* I₆MoV₂ (No. 162): r2SCAN+U+rVV10 total spin moment per formula unit 0.00 μB
* Co₂Mo₂Nb₃ (No. 166): BEEF-vdW (remark: another spin order may be lower) total spin moment per formula unit 3.35 μB